Simulation summary

monoclinic PdPt3Ge4 (Pm) was studied in GGA-PBEsol, where its unit cell volume equals 128.8 Å³ and its number of formula units Z equals 1.
Ba3NiSb6 (C2/m) was studied in r²SCAN, where its volume of the conventional unit cell equals 1364 Å³ and its number of atoms in the cell equals 40.